Calculated properties

compound & theory & conventional cell volume (36 atoms) [Å³] \\
\hline
brownmillerite dicalcium aluminate & r2SCAN+rVV10 & 402.5 \\